With r²SCAN, we obtain for Al5CuNi2 (R-3m, no. 166) (slab: large) a F adsorption energy (r2SCAN) of -1.63 eV.